DFT results

According to r²SCAN+rVV10, orthorhombic SiSe2 (space group Ibam, No. 72) has a static bulk modulus of 12 GPa, a bulk modulus at 0 K of 12 GPa, a bulk modulus at 300 K of 9.3 GPa, a heat capacity at constant pressure at 300 K of 67.5 J/(mol K) and a specific heat at 300 K of 0.363 J/(g K).

According to DFT-r2SCAN, kesterite Ag2ZnGeS4 (space group I-4, No. 82) has a static bulk modulus of 66 GPa, a bulk modulus at 0 K of 64 GPa, a bulk modulus at 300 K of 63 GPa and a heat capacity at constant pressure at 300 K of 183.2 J/(mol K).